Computed values

rhombohedral AlZn2PdSc4 [R-3m, #166] | r2SCAN meta-GGA | intensity reflection coefficient at 450 nm 45 % | intensity reflection coefficient at 550 nm 48 % | intensity reflection coefficient at 633 nm 52 % | intensity reflection coefficient at 650 nm 52 %
cubic InTi3O [Pm-3m, #221] | r2SCAN meta-GGA | intensity reflection coefficient at 450 nm 57 % | intensity reflection coefficient at 550 nm 54 % | intensity reflection coefficient at 633 nm 54 % | intensity reflection coefficient at 650 nm 55 %